{"formula": "CsHf2OTe2", "sg": "P4/mmm", "xc": "r2SCAN+rVV10", "conventional cell volume (6 atoms) [Å³]": 163.1}